Simulation summary

Zn2SnSiAs4 (I-4)
functional: r2SCAN
compression modulus: 69 GPa

La-Pd-Au-Sn compound La<sub>2</sub>PdAu<sub>3</sub>Sn<sub>2</sub> (#156)
functional: r2SCAN
compression modulus: 88 GPa